Simulation summary

Formula, Space group, System, Method, Remark, Result
monoclinic ZrO₂, P2₁/c, aluminum–hafnium complex (AlZr–HfZr), DFT-r2SCAN, -, E(d = 4.56 Å) − E(nearest pair) for q = -1 (lowest found) 0.01 eV
2H-MoS₂, P6₃/mmc, chlorine–rhenium complex (ClS–ReMo), DFT-r2SCAN, -, E(d = 3.98 Å) − E(nearest pair) for q = +2 (lowest found) -0.33 eV; E(d = 4.61 Å) − E(nearest pair) for q = +2 (lowest found) -0.60 eV; E(d = 5.08 Å) − E(nearest pair) for q = +2 (lowest found) -0.35 eV
cubic In₂O₃, -, nitrogen–titanium complex (NO–TiIn), DFT-r2SCAN, -, E(d = 4.78 Å) − E(nearest pair) for q = 0 (lowest found) 0.16 eV; E(d = 4.98 Å) − E(nearest pair) for q = 0 (lowest found) 0.29 eV
HfZrO₄, Pc, "fluorine–strontium complex (FO–SrHf), ordered alloy structure", DFT-r2SCAN, -, E(d = 3.55 Å) − E(nearest pair) for q = -1 (lowest found) 0.45 eV; E(d = 3.74 Å) − E(nearest pair) for q = -1 (lowest found) 0.44 eV; E(d = 4.45 Å) − E(nearest pair) for q = -1 (lowest found) 0.42 eV; E(d = 4.74 Å) − E(nearest pair) for q = -1 (lowest found) 0.43 eV; E(d = 4.77 Å) − E(nearest pair) for q = -1 (lowest found) 0.49 eV; E(d = 4.81 Å) − E(nearest pair) for q = -1 (lowest found) 0.38 eV
zincblende SiGe, F4̄3m, "arsenic–tin complex (AsSi–SnGe), ordered alloy structure", DFT-r2SCAN, As_Si–Sn_Ge(+1) can rearrange into a lower defect, E(d = 4.6 Å) − E(nearest pair) for q = +1 (lowest found) 0.15 eV
wurtzite AlN, -, gallium–yttrium complex (GaAl–YAl), DFT-r2SCAN, -, E(d = 4.37 Å) − E(nearest pair) for q = 0 (lowest found) -0.02 eV
rutile TiO2, P42/mnm, vacancy of O next to a vacancy of Ti, DFT-r2SCAN, sensitive to the host's soft mode, E(d = 3.49 Å) − E(nearest pair) for q = -2 (lowest found) 1.25 eV; E(d = 3.56 Å) − E(nearest pair) for q = -2 (lowest found) 1.08 eV; E(d = 4.08 Å) − E(nearest pair) for q = -2 (lowest found) 1.23 eV; E(d = 4.52 Å) − E(nearest pair) for q = -2 (lowest found) 0.83 eV; E(d = 4.57 Å) − E(nearest pair) for q = -2 (lowest found) 1.06 eV